Simulation summary

Formula, Symmetry, Case, Method, Result
Ge2TeSe, R3m, "temperature: 900, bands: hse06, carriers: electrons, doping: 19", "strained cells' levels (r2SCAN, without spin-orbit coupling)", electrons' deformation potential 3.0 eV
orthorhombic CuIr3, "Cmmm, #65", "+2.4% uniaxial strain along [100], other dimensions held", r2SCAN, theoretical band gap 0.0 eV
monoclinic BiGaO3, "P21/c, #14", "(001) facet, 3.8 Å film", PBEsol, surface energy 0.4 J/m2
monoclinic YPt8Sb2, "C2/m, #12", -, r2SCAN, plasma frequency 3.28 eV; rms Fermi velocity 3.86 ×10⁵ m/s; resistivity times mean free path 20.8 ×10⁻¹⁶ Ω m²; lowest plasma frequency 2.41 eV; highest plasma frequency 3.80 eV; resistivity times mean free path along best axis 15.7 ×10⁻¹⁶ Ω m²